Computed values

r2SCAN+rVV10 gives Sn2GeZnSe4 (Pm) a unit cell volume (Z = 1) of 210.2 Å³.
DFT-r2SCAN predicts that LiPaCu2P2 (P-3m1) has a unit cell volume (Z = 1) of 91.32 Å³ and a volume per atom of 15.22 Å³.